Rb$_2$LiTiCl$_6$ (P$\bar{3}$m1, #164) by DFT (PBEsol) → largest on-site spin moment 0.823 μB
Mg3N2 (Ia-3), S on N's site, site 8a at 0 0 0 by HSE06 hybrid DFT (remark: further charges may be stable) → (0/+) thermodynamic transition level above the valence band edge 2.72 eV, (0/+) thermodynamic transition level below the conduction band edge 0.03 eV
Tl$_2$SrUSe$_4$ (P2/m, #10) by r2SCAN+rVV10 shifted to the HSE06 gap → static index of refraction (electronic only) 2.53, ion-clamped dielectric constant 6.41, refractive index n (λ = 589 nm) 2.74, optical anisotropy Δn in the long-wavelength limit 0.122, birefringence at a wavelength of 589 nm 0.150, direct optical absorption onset E$_{onset}$ at 1 μm⁻¹ 2.32 eV
RuPt2AgIr4 (R-3m) by DFT (PBEsol) → calculated band-gap energy 0.0 eV